Simulation summary

BaCu2Ni2F12 in Pn-3; r2SCAN+U; modulus of rigidity (G) 50 GPa; Young's modulus 113 GPa
BaMgAg2V2O8 in P-3, #147; TASK; theoretical energy band gap 3.6 eV
ordered Cd0.25Zn0.75S in Amm2, #38, +1.6% equibiaxial strain in (001), other strain components zero; DFT-PBEsol; low-frequency dielectric constant 10
Y2Co3Al in P6_3/mmc, #194; DFT (r2SCAN); real part of the dielectric constant at a wavelength of 633 nm -3.1; absorptive part ε2 of the complex permittivity for 633 nm light 21
C16H28N10O10Zn in P-1; r2SCAN+rVV10; heat of formation -0.4 eV per atom
K2HfTe2Cl in P6_3/mmc, #194; r2SCAN+rVV10; difference in %R between polarizations (λ = 555 nm) 2 points
La2AgZn3Ge4 in P-4m2, #115; DFT (r2SCAN); volume 20 Å^3/atom
CsVMo2O8, film with its surfaces parallel to the (10-10) planes, around 15 Å in thickness; DFT-PBEsol; E_vac − E_CBM 4.3 eV
MgNiP2O7 in C2, #5, S_O (site 1 of 4), substitution level 1/21; DFT (r2SCAN); cell parameter a 6.652 angstrom; unit-cell edge length b 8.228 angstrom; c-axis lattice parameter 4.531 angstrom; mean distance between the dopant and its 2 nearest neighbours 2.050 angstrom; per-atom volume change ΔV/V0 3.707 %
IrS2 (iridium disulfide) in Pnma, #62, N_S, growth environment most conducive to this defect, lattice site 4c (0.26, 0.25, 0.68); r2SCAN with HSE06 band edges; formation energy at the VBM for charge state 0 3.36 eV; formation energy at the VBM for charge state -1 3.41 eV
GaGe5 in P-3m1; DFT-PBEsol; heat of formation 0.2 eV per atom
CoNi7Pt4 in P-1, #2; DFT (r2SCAN); EFG tensor eigenvalue Vzz for Co -3.27 ×10²¹ V/m²; asymmetry parameter η of the Co EFG tensor 0.50; Co NQCC (absolute value) 33.2 MHz; maximum cobalt nuclear quadrupole resonance (NQR) frequency 6.93 MHz